DFT results

Cl-exposed Si(001) with incorporated Ge at Δμ_Cl = −0.115 eV; VASP (PBE); specific surface energy 0.449 J/m^2; chemical potential at which the surface clears -0.867 eV; average of the surface stress 0.196 N/m; separation from the nearest phase boundary 0.75 eV